## clinoenstatite (MgSiO3), electron carriers
HSE06+SOC results
maximum PF/τ at 300 K: 2.7 ×10¹⁰ W/(m K² s)
maximum PF/τ at 600 K: 7.6 ×10¹⁰ W/(m K² s)
maximum PF/τ at 900 K: 14 ×10¹⁰ W/(m K² s)

## Ca2ZrTiGe2O10 (P-1), electrons
HSE06+SOC results
maximum PF/τ at 300 K: 6.8 ×10¹⁰ W/(m K² s)
maximum PF/τ at 600 K: 9.6 ×10¹⁰ W/(m K² s)
maximum PF/τ at 900 K: 11 ×10¹⁰ W/(m K² s)

## ZnCd4Se5 (R3m), electron carriers
r²SCAN+SOC results
maximum PF/τ at 300 K: 1.2 ×10¹⁰ W/(m K² s)
maximum PF/τ at 600 K: 3.4 ×10¹⁰ W/(m K² s)
maximum PF/τ at 900 K: 6.1 ×10¹⁰ W/(m K² s)

## Ir2TaScSb2 (Pmn21), electron carriers
HSE06+SOC results
maximum PF/τ at 300 K with a Seebeck coefficient of at least 100 μV/K in magnitude: 3.3 ×10¹⁰ W/(m K² s)

## K2Si4O9 wadeite, p-type carriers
r²SCAN+SOC results
maximum PF/τ at 300 K: 14 ×10¹⁰ W/(m K² s)
maximum PF/τ at 600 K: 25 ×10¹⁰ W/(m K² s)
maximum PF/τ at 900 K: 29 ×10¹⁰ W/(m K² s)

## CsHS2O7 (P-1), p-type carriers
r²SCAN+SOC results
remark: The holes are so heavy that they may hop rather than move in bands, which the calculation assumes
maximum PF/τ at 300 K: 4.3 ×10¹⁰ W/(m K² s)
maximum PF/τ at 600 K: 3.6 ×10¹⁰ W/(m K² s)
maximum PF/τ at 900 K: 2.8 ×10¹⁰ W/(m K² s)

## AuK3Ge4 (Pmmn), p-type carriers
HSE06+SOC results
maximum PF/τ at 300 K: 18 ×10¹⁰ W/(m K² s)
maximum PF/τ at 600 K: 52 ×10¹⁰ W/(m K² s)
maximum PF/τ at 900 K: 92 ×10¹⁰ W/(m K² s)

## Cd3HgTe4 (I-42m), electron carriers
HSE06+SOC results
maximum PF/τ at 300 K: 1.0 ×10¹⁰ W/(m K² s)
maximum PF/τ at 600 K: 2.9 ×10¹⁰ W/(m K² s)
maximum PF/τ at 900 K: 5.2 ×10¹⁰ W/(m K² s)

## SrNaP (P-62m), electron carriers
HSE06+SOC results
maximum PF/τ at 300 K: 3.8 ×10¹⁰ W/(m K² s)
maximum PF/τ at 600 K: 13 ×10¹⁰ W/(m K² s)
maximum PF/τ at 900 K: 25 ×10¹⁰ W/(m K² s)

## TiPb9O11 (P4), electron carriers
r²SCAN+SOC results
maximum PF/τ at 300 K: 4.8 ×10¹⁰ W/(m K² s)
maximum PF/τ at 600 K: 15 ×10¹⁰ W/(m K² s)
maximum PF/τ at 900 K: 28 ×10¹⁰ W/(m K² s)

## Ba2Bi2O2S3 (C2/m), holes
HSE06+SOC results
maximum PF/τ at 300 K with a Seebeck coefficient of at least 100 μV/K in magnitude: 9.4 ×10¹⁰ W/(m K² s)

## Y2GeTaN5 (Cmc21), p-type carriers
HSE06+SOC results
maximum PF/τ at 300 K with a Seebeck coefficient of at least 100 μV/K in magnitude: 4.0 ×10¹⁰ W/(m K² s)

## Ta2Ca2O7 (Cmc21), p-type carriers
r²SCAN+SOC results
maximum PF/τ at 300 K: 12 ×10¹⁰ W/(m K² s)
maximum PF/τ at 600 K: 19 ×10¹⁰ W/(m K² s)
maximum PF/τ at 900 K: 24 ×10¹⁰ W/(m K² s)

## SbB2O4F (P32), electron carriers
r²SCAN+SOC results
maximum PF/τ at 300 K: 8.7 ×10¹⁰ W/(m K² s)
maximum PF/τ at 600 K: 11 ×10¹⁰ W/(m K² s)
maximum PF/τ at 900 K: 11 ×10¹⁰ W/(m K² s)

## Ba7Cl2F12 (P-6), electrons
HSE06+SOC results
maximum PF/τ at 300 K: 3.4 ×10¹⁰ W/(m K² s)
maximum PF/τ at 600 K: 9.1 ×10¹⁰ W/(m K² s)
maximum PF/τ at 900 K: 14 ×10¹⁰ W/(m K² s)

## CdGa4Sb4S (R3m), electrons
r²SCAN+SOC results
remark: The undoped crystal's own electrons and holes change the coefficient by 10 μV/K or more up to 10¹⁸ per cm³ at 600 K and up to 10¹⁹ at 900 K, and the second set's often at heavier doping and lower temperature too. Those values hang on the gap, and on giving electrons and holes the same relaxation time. r2SCAN usually makes a gap too narrow. HSE06 gives these bands a gap of 0.55 eV
maximum PF/τ at 300 K with a Seebeck coefficient of at least 100 μV/K in magnitude: 0.75 ×10¹⁰ W/(m K² s)